DFT results

## C14H17NO3S (P21)
r2SCAN+rVV10 results
S quadrupolar coupling constant CQ (absolute value): 2.63 MHz
highest NQR transition frequency for S: 1.37 MHz

## MgCrSnCl6 (Cc)
r2SCAN+U+rVV10 results
Cr quadrupolar coupling constant CQ (absolute value): 25.9 MHz
highest NQR transition frequency for Cr: 13.0 MHz
Vzz(Sn): 4.38 ×10²¹ V/m²
ηQ(Sn): 0.54

## SrMgBi2 (I4/mmm)
r2SCAN+rVV10 results
Mg quadrupolar coupling constant CQ (absolute value): 0.348 MHz
highest NQR transition frequency for Mg: 0.104 MHz

## ScCrAl5 (P4/mmm)
r²SCAN results
Cr quadrupolar coupling constant CQ (absolute value): 0.161 MHz
highest NQR transition frequency for Cr: 0.080 MHz

## NaCaAlF6 (P321)
r²SCAN results
Ca quadrupolar coupling constant CQ (absolute value): 0.983 MHz
highest NQR transition frequency for Ca: 0.210 MHz

## V2CoRh3 (Cmmm)
r²SCAN results
Co quadrupolar coupling constant CQ (absolute value): 29.1 MHz
highest NQR transition frequency for Co: 6.07 MHz

## ScAu4In (Cmmm)
r²SCAN results
In quadrupolar coupling constant CQ (absolute value): 64.1 MHz
highest NQR transition frequency for In: 10.4 MHz

## Rb5As2I2 (Cmce)
r2SCAN+rVV10 results
I quadrupolar coupling constant CQ (absolute value): 72.8 MHz
highest NQR transition frequency for I: 21.5 MHz

## Ta5AlGe2 (I4/mcm)
r²SCAN results
Ge quadrupolar coupling constant CQ (absolute value): 37.2 MHz
highest NQR transition frequency for Ge: 6.06 MHz

## CsKAgBr3 (P21/m)
r2SCAN+rVV10 results
K quadrupolar coupling constant CQ (absolute value): 0.493 MHz
highest NQR transition frequency for K: 0.250 MHz
Vzz(Ag): -2.33 ×10²¹ V/m²
ηQ(Ag): 0.05

## La2ScZn (Imm2)
r²SCAN results
Zn quadrupolar coupling constant CQ (absolute value): 3.00 MHz
highest NQR transition frequency for Zn: 0.896 MHz

## Zr4Re2N (Fd-3m)
r²SCAN results
N quadrupolar coupling constant CQ (absolute value): 0.281 MHz
highest NQR transition frequency for N: 0.211 MHz

## CoZnSb (Pnma)
r²SCAN results
Zn quadrupolar coupling constant CQ (absolute value): 16.5 MHz
highest NQR transition frequency for Zn: 4.54 MHz
Vzz(Sb): -7.74 ×10²¹ V/m²
ηQ(Sb): 0.67
Sb quadrupolar coupling constant CQ (absolute value): 102 MHz
highest NQR transition frequency for Sb: 28.4 MHz

## Cs3LiTh3Te8 (R-3m)
r2SCAN+rVV10 results
Li quadrupolar coupling constant CQ (absolute value): 0.010 MHz
highest NQR transition frequency for Li: 0.005 MHz
Vzz(Th): 16.1 ×10²¹ V/m²
ηQ(Th): 0.07
Th quadrupolar coupling constant CQ (absolute value): 1207 MHz
highest NQR transition frequency for Th: 362 MHz

## AuGaS2 (Fdd2)
r²SCAN results
S quadrupolar coupling constant CQ (absolute value): 14.9 MHz
highest NQR transition frequency for S: 7.80 MHz

## BaVSi2O7 (I4/m)
r2SCAN+U results
V quadrupolar coupling constant CQ (absolute value): 13.7 MHz
highest NQR transition frequency for V: 2.94 MHz
Vzz(Si): -1.75 ×10²¹ V/m²
ηQ(Si): 0.64